| Crystal | Symmetry | Method | Unscreened plasma frequency [eV] | rms band velocity at the Fermi level [×10⁵ m/s] | Bulk resistivity × electron mean free path [×10⁻¹⁶ Ω m²] | Plasma frequency along the direction where it is lowest [eV] | ω_p,max [eV] | Product of bulk resistivity and mean free path (ρ_0λ) along the optimal axis [×10⁻¹⁶ Ω m²] |
|---|---|---|---|---|---|---|---|---|
| MgY2 | No. 123 | r²SCAN | 2.61 | 2.70 | 20.9 | 1.12 | 3.10 | 15.2 |
| SrZn3 | No. 59 | r²SCAN | 5.37 | 7.98 | 14.7 | 2.63 | 6.44 | 11.0 |
| Mn3Rh4Si | No. 139 | r²SCAN | 3.57 | 3.52 | 16.1 | 3.18 | 3.75 | 15.6 |
| AsSSn3Te | No. 11 | r2SCAN+rVV10 | 3.44 | 6.67 | 29.8 | 0.70 | 4.51 | 18.1 |
| Sr2Pd3Si5 | Ibam | r²SCAN | 3.43 | 5.00 | 22.3 | 2.91 | 3.68 | 19.3 |
| HfNbSe4 | P2/m | r2SCAN+rVV10 | 3.25 | 5.02 | 24.0 | 1.12 | 4.15 | 15.2 |
| ZnNi2O3(O2) | Pmmn | r2SCAN+U+rVV10 | 1.90 | 3.68 | 51.7 | 0.03 | 3.05 | 20.4 |
| Ge2MnVY | No. 119 | r²SCAN | 2.42 | 2.37 | 22.2 | 2.29 | 2.48 | 21.3 |
| AuCu2Ge4 | No. 12 | r²SCAN | 7.46 | 10.0 | 9.51 | 7.00 | 7.70 | 9.00 |
| SrPtSn2Si | I4mm | r²SCAN | 4.04 | 7.38 | 23.3 | 4.00 | 4.06 | 21.2 |
| CaGa3Sr2Zn4 | No. 115 | r²SCAN | 4.21 | 5.45 | 16.4 | 3.76 | 4.42 | 15.0 |
| CoNiPd2 | No. 2 | r²SCAN | 5.53 | 4.33 | 9.45 | 5.10 | 5.81 | 7.85 |
| AlGa3Ge2Y3 | No. 189 | r²SCAN | 2.36 | 3.66 | 36.7 | 2.34 | 2.40 | 36.1 |
| Ba2Zn17 | No. 166 | r²SCAN | 3.59 | 5.12 | 21.4 | 3.57 | 3.62 | 20.8 |
| HfMg2N6Nb3 | No. 12 | r²SCAN | 3.35 | 3.95 | 19.0 | 2.26 | 4.25 | 12.7 |
| Ca3Mg8Sr | No. 160 | r²SCAN | 4.61 | 5.79 | 14.9 | 4.59 | 4.64 | 14.7 |
| Sc3TiPt4 | I4/mmm | r²SCAN | 5.39 | 4.95 | 8.83 | 4.95 | 5.59 | 8.20 |
| CoIrSi2Y | No. 119 | r²SCAN | 4.21 | 5.29 | 16.5 | 3.60 | 5.22 | 11.8 |
| AsGe3Te6 | No. 11 | r2SCAN+rVV10 | 1.88 | 3.66 | 54.4 | 1.29 | 2.58 | 30.6 |
| Au2Ga2YZn | No. 164 | r²SCAN | 5.81 | 7.56 | 11.5 | 4.88 | 6.23 | 10.2 |
| Mg3Pd6Pt | No. 11 | r²SCAN | 3.13 | 3.37 | 19.8 | 2.77 | 3.42 | 16.5 |
| AlCoSc | No. 38 | r²SCAN | 1.69 | 1.72 | 32.7 | 1.23 | 1.88 | 24.8 |
| AuMnZn2 | No. 139 | r²SCAN | 7.17 | 10.3 | 10.9 | 6.99 | 7.51 | 9.91 |
| S3Zr2 | No. 12 | r²SCAN | 3.86 | 4.99 | 17.7 | 3.02 | 4.34 | 14.5 |